compound & symmetry & theory & result \\
\hline
orthorhombic Mg$_2$HgSnSe$_4$ & Pmm2 & DFT-PBEsol & calculated density 6.273 g cm⁻³; avg. NN distance r$_{NN}$ 2.755 Å; a-axis lattice constant 3.992 Å; b 5.589 Å; c-axis length 8.112 Å; avg. NN distance at the Hg site (6 neighbors) 2.906 Å \\
trigonal NaScGaZr$_2$N$_5$ & P3m1 & DFT (r2SCAN) & calculated density 5.24 g cm⁻³; formation energy with respect to competing phases 44 meV/atom; cohesive energy 5.81 eV atom⁻¹ \\
BaZn4Sc2O8 & P2/m & DFT (r2SCAN) & calculated density 5.04 g cm⁻³; formation energy with respect to competing phases 61 meV/atom; cohesive energy 5.07 eV atom⁻¹ \\
K2ZnCl4 & Pna21 & r²SCAN+rVV10 & calculated density 2.47 g cm⁻³ \\